PdVSe4 (Cm, No. 8)
functional: r2SCAN+rVV10
net moment per formula unit: 0.99 μB

BiAlSn6O16 (Cm, No. 8)
functional: r2SCAN
total magnetic moment: 0.00 μB/formula unit

Ca2In3MnS8 (R-3m, No. 166)
functional: LDA
remark: another spin order may be lower
net magnetic moment: 1.99 μB/formula unit

MgLaFe2Sb2 (P-3m1, No. 164)
functional: PBEsol
remark: doubtful; another spin order may be lower
total magnetic moment: 3.52 μB per formula unit